First-principles data

Ag2TaNbO6 [R3] by DFT (r2SCAN) => frequency of the most intense infrared-active mode 170 1/cm, maximum IR mode intensity 6018 km/mol per formula unit, volume-normalized sum of all IR mode intensities 157.40 km/mol per Å³, ratio of strongest-line to total infrared intensity (I_max/I_tot) 31 %, maximum phonon frequency ω_max at the Gamma point (no NAC) 908 1/cm